First-principles data

| Compound | Space group | Case | Theory | Remark | Result |
|---|---|---|---|---|---|
| ZrSnO₄ | C2/m | - | HSE06 | - | average volume per atom 14.4 Å³/atom |
| CaZn₂P₂ | P-3m1 | - | WC | - | computed Eg^dir 1.000 eV |
| Ba₂GeO₂Te₂ | P2₁/m | - | r²SCAN+rVV10 | - | mean Bader basin volume V_Bader of Ba 26.2 Å3; mean Bader basin volume V_Bader of Ge 13.1 Å3; mean Bader basin volume V_Bader of O 16.5 Å3; mean Bader basin volume V_Bader of Te 41.6 Å3 |
| SnPt4S10 | C2/m | at 4.5 GPa | r²SCAN+D3(BJ) | - | longest S–neighbour distance in the first coordination sphere 2.532 angstrom; volumetric strain -10.56 % |
| cubic trivanadium silicide | - | - | r²SCAN | - | G-modulus 86 GPa |
| MnH₂I₂ | C2/m | - | r²SCAN+U+rVV10 | - | absolute difference between majority- and minority-spin VBM energies 0.52 eV; absolute difference between majority- and minority-spin CBM energies 0.32 eV |
| BaTe3 | P-421m | Br on Te's site, site 4e at 0.2 0.7 0.5, in the growth that favours it most | r²SCAN+rVV10 with HSE06 band edges | - | formation energy at the VBM for charge state +1 0.12 eV; formation energy at the VBM for charge state 0 1.00 eV; formation energy at the VBM for charge state -1 2.03 eV |
| V6RhAl | Pm-3 | - | r²SCAN | - | ωp 2.88 eV; r.m.s. Fermi speed 2.17 ×10⁵ m/s; product of electrical resistivity ρ and carrier mean free path λ 14.5 ×10⁻¹⁶ Ω m² |
| YNiSi | P6₃/mmc | - | HSE06 | - | lowest optical-branch frequency at the BZ center (negative for an imaginary mode) 105.5 cm^-1 |
| V₂SiO₄ | Fd-3m | temperature: 600 | Boltzmann equation in the hybrid HSE06 | without scattering by spins | orientation-averaged phonon thermal conductivity at 600 K calculated with the HSE06 hybrid functional 14.0 W m-1 K-1; lowest directional lattice thermal conductivity at 600 K from the Boltzmann transport equation with HSE06 13.98 W m-1 K-1; ratio of κL along the most conductive direction to that along the least conductive at 600 K (Boltzmann transport, HSE06) 1.00 |
| RbBaTaS₄ | Pnma | - | r²SCAN+rVV10 | - | average volume per atom 29.2 Å³/atom |
| BiGaO₂S | P4mm | - | r²SCAN | - | average volume per atom 16.2 Å³/atom |